formula	symmetry	system	theory	splitting between majority- and minority-spin CBMs in r²SCAN-based G0W0 with spin-orbit interaction [eV]	r2SCAN+G0W0+SOC separation between the conduction band edge and the lowest unoccupied d state [eV]
Ti$_{2}$VO$_{5}$	#15	start: r²SCAN	spin-polarised G0W0 from r2SCAN (with PBEsol+U's spin-orbit coupling added)	0.00	0.00